DFT results

Q: What does r2SCAN meta-GGA give for NbVNi6 [Pmm2]?
A: The N_4d(E$_{F}$) of Nb in states/(eV·Nb atom) is 0.56, the N_3d(E$_{F}$) of V in states/(eV·V atom) is 1.35 and the N_3d(E$_{F}$) of Ni in states/(eV·Ni atom) is 0.57.

Task: estimate the r2SCAN meta-GGA result for CoNiRh$_{4}$ [C2/m, monoclinic].
Answer: N_3d(E$_{F}$) of Co in states/(eV·Co atom) 1.01, N_3d(E$_{F}$) of Ni in states/(eV·Ni atom) 0.88 and N_4d(E$_{F}$) of Rh in states/(eV·Rh atom) 1.35

Q: What does r2SCAN meta-GGA give for Lu2Au [Pnma]?
A: The N_5d(E$_{F}$) of Lu in states/(eV·Lu atom) is 0.61, the N_4f(E$_{F}$) of Lu in states/(eV·Lu atom) is 0.002 and the N_5d(E$_{F}$) of Au in states/(eV·Au atom) is 0.051.

Task: estimate the r²SCAN+rVV10 result for La$_{6}$As$_{3}$P$_{2}$O [C2/m, monoclinic].
Answer: N_5d(E$_{F}$) of La in states/(eV·La atom) 0.30, N_4f(E$_{F}$) of La in states/(eV·La atom) 0.038, N_4s(E$_{F}$) of As in states/(eV·As atom) 0.001, N_4p(E$_{F}$) of As in states/(eV·As atom) 0.063, N_3p(E$_{F}$) of P in states/(eV·P atom) 0.061 and N_2p(E$_{F}$) of O in states/(eV·O atom) 0.026

Task: estimate the r²SCAN+rVV10 result for Ag$_{2}$MnSbSe$_{4}$ [Pmn2$_{1}$, orthorhombic].
Answer: N_4d(E$_{F}$) of Ag in states/(eV·Ag atom) 0.043, N_3d(E$_{F}$) of Mn in states/(eV·Mn atom) 0.095, N_5s(E$_{F}$) of Sb in states/(eV·Sb atom) 0.17, N_5p(E$_{F}$) of Sb in states/(eV·Sb atom) 0.030 and N_4p(E$_{F}$) of Se in states/(eV·Se atom) 0.20

Q: What does r²SCAN+rVV10 give for Y4Te3S [Cmmm]?
A: The N_4d(E$_{F}$) of Y in states/(eV·Y atom) is 0.63, the N_5s(E$_{F}$) of Te in states/(eV·Te atom) is 0.006, the N_5p(E$_{F}$) of Te in states/(eV·Te atom) is 0.059 and the N_3p(E$_{F}$) of S in states/(eV·S atom) is 0.024.

Task: estimate the r2SCAN meta-GGA result for Ti$_{2}$CrSi$_{2}$ [P4/mbm, tetragonal].
Answer: N_3d(E$_{F}$) of Ti in states/(eV·Ti atom) 0.61, N_3d(E$_{F}$) of Cr in states/(eV·Cr atom) 0.62 and N_3p(E$_{F}$) of Si in states/(eV·Si atom) 0.11

Task: estimate the r²SCAN+rVV10 result for BaNi [R$\bar{3}$m, rhombohedral].
Answer: N_5d(E$_{F}$) of Ba in states/(eV·Ba atom) 0.69 and N_3d(E$_{F}$) of Ni in states/(eV·Ni atom) 0.37

Q: What does r2SCAN meta-GGA give for Mg$_{4}$GaSn$_{4}$ [I4/mmm, tetragonal]?
A: The N_4s(E$_{F}$) of Ga in states/(eV·Ga atom) is 0.10, the N_4p(E$_{F}$) of Ga in states/(eV·Ga atom) is 0.34, the N_5s(E$_{F}$) of Sn in states/(eV·Sn atom) is 0.069 and the N_5p(E$_{F}$) of Sn in states/(eV·Sn atom) is 0.54.

Task: estimate the r2SCAN meta-GGA result for tin (Sn) [I4/m, tetragonal].
Answer: N_5s(E$_{F}$) of Sn in states/(eV·Sn atom) 0.072 and N_5p(E$_{F}$) of Sn in states/(eV·Sn atom) 0.39

Q: What does r2SCAN meta-GGA give for GdAgSi [P-62m]?
A: The N_5d(E$_{F}$) of Gd in states/(eV·Gd atom) is 0.16, the N_4f(E$_{F}$) of Gd in states/(eV·Gd atom) is 0.008, the N_4d(E$_{F}$) of Ag in states/(eV·Ag atom) is 0.021 and the N_3p(E$_{F}$) of Si in states/(eV·Si atom) is 0.11.

Q: What does r2SCAN meta-GGA give for Hf6VAs2 [P-62m]?
A: The N_5d(E$_{F}$) of Hf in states/(eV·Hf atom) is 0.71, the N_3d(E$_{F}$) of V in states/(eV·V atom) is 1.21, the N_4s(E$_{F}$) of As in states/(eV·As atom) is 0.006 and the N_4p(E$_{F}$) of As in states/(eV·As atom) is 0.076.

Q: What does r²SCAN+rVV10 give for SrGaBi$_{2}$ [P4/nmm, tetragonal]?
A: The N_4d(E$_{F}$) of Sr in states/(eV·Sr atom) is 0.18, the N_4s(E$_{F}$) of Ga in states/(eV·Ga atom) is 0.13, the N_4p(E$_{F}$) of Ga in states/(eV·Ga atom) is 0.23, the N_6s(E$_{F}$) of Bi in states/(eV·Bi atom) is 0.034 and the N_6p(E$_{F}$) of Bi in states/(eV·Bi atom) is 0.29.

Q: What does r²SCAN+rVV10 give for RbAg$_{2}$AsCl$_{8}$ [P$\bar{1}$, triclinic]?
A: The N_4d(E$_{F}$) of Ag in states/(eV·Ag atom) is 0.18, the N_4s(E$_{F}$) of As in states/(eV·As atom) is 0.092, the N_4p(E$_{F}$) of As in states/(eV·As atom) is 0.021 and the N_3p(E$_{F}$) of Cl in states/(eV·Cl atom) is 0.13.

Task: estimate the r2SCAN meta-GGA result for NbMoS$_{3}$ [P2$_{1}$/m, monoclinic].
Answer: N_4d(E$_{F}$) of Nb in states/(eV·Nb atom) 0.79, N_4d(E$_{F}$) of Mo in states/(eV·Mo atom) 0.33 and N_3p(E$_{F}$) of S in states/(eV·S atom) 0.094

Q: What does r2SCAN meta-GGA give for Ag$_{2}$CoSn$_{3}$Se$_{8}$ [R$\bar{3}$m, rhombohedral]?
A: The N_4d(E$_{F}$) of Ag in states/(eV·Ag atom) is 0.036, the N_3d(E$_{F}$) of Co in states/(eV·Co atom) is 0.85, the N_5s(E$_{F}$) of Sn in states/(eV·Sn atom) is 0.039, the N_5p(E$_{F}$) of Sn in states/(eV·Sn atom) is 0.017 and the N_4p(E$_{F}$) of Se in states/(eV·Se atom) is 0.20.

Q: What does r2SCAN meta-GGA give for MgGa$_{9}$Al$_{2}$ [P6/mmm, hexagonal]?
A: The N_4s(E$_{F}$) of Ga in states/(eV·Ga atom) is 0.12, the N_4p(E$_{F}$) of Ga in states/(eV·Ga atom) is 0.31 and the N_3p(E$_{F}$) of Al in states/(eV·Al atom) is 0.25.

Task: estimate the r2SCAN meta-GGA result for CrRh$_{2}$ [I4/mmm, tetragonal].
Answer: N_3d(E$_{F}$) of Cr in states/(eV·Cr atom) 0.69 and N_4d(E$_{F}$) of Rh in states/(eV·Rh atom) 1.00

Task: estimate the r2SCAN meta-GGA result for SrLaPd$_{2}$Ge$_{4}$ [Amm2, orthorhombic].
Answer: N_4d(E$_{F}$) of Sr in states/(eV·Sr atom) 0.28, N_5d(E$_{F}$) of La in states/(eV·La atom) 0.52, N_4f(E$_{F}$) of La in states/(eV·La atom) 0.085, N_4d(E$_{F}$) of Pd in states/(eV·Pd atom) 0.24, N_4s(E$_{F}$) of Ge in states/(eV·Ge atom) 0.054 and N_4p(E$_{F}$) of Ge in states/(eV·Ge atom) 0.33

Task: estimate the r2SCAN meta-GGA result for In$_{3}$Ga$_{7}$Sn$_{2}$ [P2/m, monoclinic].
Answer: N_5s(E$_{F}$) of In in states/(eV·In atom) 0.11, N_5p(E$_{F}$) of In in states/(eV·In atom) 0.28, N_4s(E$_{F}$) of Ga in states/(eV·Ga atom) 0.090, N_4p(E$_{F}$) of Ga in states/(eV·Ga atom) 0.31, N_5s(E$_{F}$) of Sn in states/(eV·Sn atom) 0.083 and N_5p(E$_{F}$) of Sn in states/(eV·Sn atom) 0.43

Q: What does r2SCAN meta-GGA give for Co2Ni5Rh5 [C2/m]?
A: The N_3d(E$_{F}$) of Co in states/(eV·Co atom) is 0.88, the N_3d(E$_{F}$) of Ni in states/(eV·Ni atom) is 0.83 and the N_4d(E$_{F}$) of Rh in states/(eV·Rh atom) is 0.84.

Task: estimate the r2SCAN meta-GGA result for Sc$_{3}$S$_{2}$ [R$\bar{3}$m, rhombohedral].
Answer: N_3d(E$_{F}$) of Sc in states/(eV·Sc atom) 0.77 and N_3p(E$_{F}$) of S in states/(eV·S atom) 0.053

Task: estimate the r2SCAN meta-GGA result for La$_{3}$ScAl$_{8}$ [R3m, rhombohedral].
Answer: N_5d(E$_{F}$) of La in states/(eV·La atom) 0.92, N_4f(E$_{F}$) of La in states/(eV·La atom) 0.11, N_3d(E$_{F}$) of Sc in states/(eV·Sc atom) 1.20 and N_3p(E$_{F}$) of Al in states/(eV·Al atom) 0.42

Task: estimate the r²SCAN+rVV10 result for La$_{4}$CN [P2/m, monoclinic].
Answer: N_5d(E$_{F}$) of La in states/(eV·La atom) 0.69, N_4f(E$_{F}$) of La in states/(eV·La atom) 0.076, N_2p(E$_{F}$) of C in states/(eV·C atom) 0.12 and N_2p(E$_{F}$) of N in states/(eV·N atom) 0.049